Formula & Space group & Theory & Volume of the conventional unit cell [Å³] & Number of formula units Z & Volume per atom [Å³] \\
\hline
SrCa2Sc6O12 & P-3 & r2SCAN+rVV10 & 251.8 & 1 & 11.99 \\